Calculated properties

1. AlCu$_2$BS$_4$ (#82), Al$_{Cu}$, site 2a: 0 0 0: HSE06 (remark: further charges may be stable) transition level above valence band (+2/0) 1.84 eV, transition level below conduction band (+2/0) 1.16 eV, transition level above valence band (0/-2) 2.75 eV, transition level below conduction band (0/-2) 0.26 eV
2. wurtzite zinc oxide (#186), V$_{Zn}$–V$_{Zn}$ pair: PBE0 (remark: the host may rearrange around v_Zn–v_Zn(0); the host may rearrange around v_Zn–v_Zn(-1)) transition level above valence band (0/-1) 1.18 eV
3. Cs5Nb2S4Cl9 (Immm), O on Cl's site, site 8l at 0 0.25 0.13: r2SCAN+rVV10 with HSE06 band edges transition level above valence band (+1/0) 0.20 eV, transition level below conduction band (+1/0) 2.49 eV, transition level above valence band (0/-1) 1.12 eV, transition level below conduction band (0/-1) 1.57 eV
4. Sc$_2$TeS$_2$ (#71), Cl$_{S}$: r2SCAN+rVV10 with HSE06 band edges (remark: further charges may be stable) transition level above valence band (+1/0) 1.50 eV, transition level below conduction band (+1/0) 0.03 eV